Simulation summary

At the r2SCAN level, the 193Ir Mössbauer parameters of monoclinic Ca2Ir2Zn3Al (Cm) shows a site-averaged isomer shift δIS (rel. to Ir metal) of 1.15 mm/s.